barium cadmium telluride (Ba₂CdTe₃) [Pnma] by r²SCAN+rVV10 => mean linear thermal expansion at 300 K in the full quasi-harmonic approximation by r2SCAN 17.7 10⁻⁶/K, share of the positive part of the expansion at 300 K that modes with a negative Grüneisen parameter cancel, by r2SCAN 0.00 %, adiabatic warming under pressure at 300 K by r2SCAN with dispersion forces 13.31 K/GPa
MgBe3TiB3P3O18 [P-6c2] by r²SCAN => mean linear thermal expansion at 300 K in the full quasi-harmonic approximation by r2SCAN 0.5 10⁻⁶/K, share of the positive part of the expansion at 300 K that modes with a negative Grüneisen parameter cancel, by r2SCAN 82 %, lowest thermal expansion in any direction at 300 K by r2SCAN 0.0 10⁻⁶/K, highest thermal expansion in any direction at 300 K by r2SCAN 0.8 10⁻⁶/K